formula	symmetry	method	result
HfMoO4(TeO3)	P2_1/m	r2SCAN+D4	volume of the conventional unit cell 346.6 Å³; number of formula units Z 2; volume per atom 17.33 Å³
Sc5Al3N8	Pmmm	HSE06	volume of the conventional unit cell 164.4 Å³; number of formula units Z 1; volume per atom 10.28 Å³
delta-CsPbI3	Pnma	SevenNet-0 (machine-learned potential)	volume of the conventional unit cell (20 atoms) 987.6 Å³
Ca4BiSbI2	P2/m	r2SCAN+rVV10	volume of the conventional unit cell (8 atoms) 277.0 Å³; volume per atom 34.62 Å³
FePd3Cu	C2/m	EAM (force field)	volume of the conventional unit cell 273.1 Å³; number of formula units Z 4
V3Mn2Fe	P4/mmm	PET-OMat-S (machine-learned potential)	volume of the conventional unit cell (Z = 1) 70.95 Å³
HfCo2NiSi5	P3m1	SOGGA	volume of the conventional unit cell 122.5 Å³; number of formula units Z 1; volume per atom 13.62 Å³
SrGaAsO	R3m	r²SCAN	volume of the conventional unit cell (hexagonal axes, 12 atoms) 251.6 Å³